Measured properties

compound, source, Sommerfeld coefficient [mJ/(mol K²)]
"YbRh2Si2 (normal state, zero field)", lab-measured, 1420
"Mn (I-43m, α)", lab-measured, 13.8
Eu, lab-measured, 6
"Li2Pt3B (P4332, cubic P4_332)", lab-measured, 7.02